DFT results

Formula; Functional; Remark; Static permittivity of the film along the normal
I-42m Zr3GeO8(103) on Pm-3m NiAl(110); r²SCAN+rVV10; this method missed its lab check; 22.3
LaOCl(001)/Ni(110) interface; r²SCAN+rVV10; this method missed its lab check; 10.5